Calculated properties

Q: What does r2SCAN give for tetragonal La-Cu-Al compound LaCu2Al2 in I4/mmm?
A: The quadrupole coupling size (Cu) is 0.214 MHz, the highest NQR line (Cu) is 0.107 MHz, the field gradient Vzz (Al) is 0.66 ×10²¹ V/m², the field gradient's asymmetry (Al) is 0.00, the quadrupole coupling size (Al) is 2.35 MHz and the highest NQR line (Al) is 0.704 MHz.

Task: estimate the r2SCAN+U result for monoclinic GeVMoO6 in Pc.
Answer: quadrupole coupling size (V) 9.86 MHz, highest NQR line (V) 2.10 MHz, field gradient Vzz (Mo) -9.98 ×10²¹ V/m², field gradient's asymmetry (Mo) 0.23, quadrupole coupling size (Mo) 5.31 MHz and highest NQR line (Mo) 1.58 MHz

Q: What does r2SCAN+rVV10 give for RbSrHgBr5 in C2/c?
A: The quadrupole coupling size (Sr) is 40.7 MHz and the highest NQR line (Sr) is 6.79 MHz.

Q: What does r2SCAN give for KIn(SeO4)2 in R-3?
A: The quadrupole coupling size (In) is 38.9 MHz, the highest NQR line (In) is 6.48 MHz, the field gradient Vzz (Se) is -6.87 ×10²¹ V/m² and the field gradient's asymmetry (Se) is 0.00.

Task: estimate the r2SCAN+rVV10 result for trigonal Mg2In2Se5 (magnesium indium selenide) in P-3m1.
Answer: quadrupole coupling size (In) 192 MHz and highest NQR line (In) 32.1 MHz

Q: What does r2SCAN give for trigonal CsNaNbF6 (cesium sodium niobium fluoride) in P-31c?
A: The quadrupole coupling size (Na) is 1.93 MHz, the highest NQR line (Na) is 0.963 MHz, the field gradient Vzz (Nb) is -13.9 ×10²¹ V/m², the field gradient's asymmetry (Nb) is 0.00, the quadrupole coupling size (Nb) is 108 MHz and the highest NQR line (Nb) is 18.0 MHz.

Task: estimate the r2SCAN+rVV10 result for C8H22Al2F2N2O8P2 in P-1.
Answer: quadrupole coupling size (Al) 3.43 MHz, highest NQR line (Al) 1.02 MHz, field gradient Vzz (P) -3.56 ×10²¹ V/m², field gradient's asymmetry (P) 0.25, field gradient Vzz (F) 5.72 ×10²¹ V/m² and field gradient's asymmetry (F) 0.11

Q: What does r2SCAN give for monoclinic Li2ScInS4 (lithium scandium indium sulfide) in P2/m?
A: The quadrupole coupling size (In) is 44.2 MHz and the highest NQR line (In) is 7.33 MHz.